Computed values

DFT (r2SCAN) run on Sr2LaO3 in P4/nmm finished: density = 5.85 g/cm³, energy above competing phases = 22 meV/atom, cohesive energy = 5.67 eV/atom, states at Fermi level = 0.16 per eV per atom
DFT (r2SCAN) run on CaYHf3N5 in #160 finished: density = 9.62 g/cm³, energy above competing phases = 39 meV/atom, cohesive energy = 6.79 eV/atom, states at Fermi level = 0.20 per eV per atom
DFT (r2SCAN) run on LaPtP in P213 finished: density = 9.37 g/cm³, energy above competing phases = 74 meV/atom, cohesive energy = 5.81 eV/atom
DFT (r2SCAN) run on ScHf2NbCo8 in #160 finished: density = 9.96 g/cm³, energy above competing phases = 43 meV/atom, cohesive energy = 5.29 eV/atom, states at Fermi level = 0.70 per eV per atom
r2SCAN+rVV10 run on RbPd2Ge2 in I4/mmm finished: density = 6.23 g/cm³, energy above competing phases = 92 meV/atom, cohesive energy = 3.91 eV/atom, states at Fermi level = 0.44 per eV per atom
DFT (r2SCAN) run on Ru2OsGa3Al3 in P4/nmm finished: density = 9.08 g/cm³, energy above competing phases = 57 meV/atom, cohesive energy = 4.95 eV/atom, states at Fermi level = 0.03 per eV per atom
hybrid DFT (HSE06) run on Mg5STe4 in #44 finished: density = 3.546 g/cm³, mean distance to the nearest neighbour = 2.661 Å, lattice constant a = 4.444 Å, lattice constant b = 22.38 Å, lattice constant c = 6.252 Å, mean distance from Te to its 4 nearest neighbours = 2.783 Å
DFT (r2SCAN) run on hexagonal NbB2 finished: density = 6.87 g/cm³, energy above competing phases = 1 meV/atom, states at Fermi level = 0.33 per eV per atom; vs experimental value: density 6.97 g/cm³ (hexagonal)
DFT (r2SCAN) run on Pt2ZnH in I-4m2 finished: density = 15.89 g/cm³, energy above competing phases = 93 meV/atom, cohesive energy = 4.02 eV/atom, states at Fermi level = 0.27 per eV per atom
DFT (r2SCAN) run on Sr3In9Sn2 in Immm finished: density = 6.29 g/cm³
r2SCAN+rVV10 run on HfOS in #166 finished: density = 7.61 g/cm³, energy above competing phases = 70 meV/atom, cohesive energy = 6.99 eV/atom
DFT (r2SCAN) run on BaPb3Dy2Ta2O12 in #146 finished: density = 9.19 g/cm³, energy above competing phases = 39 meV/atom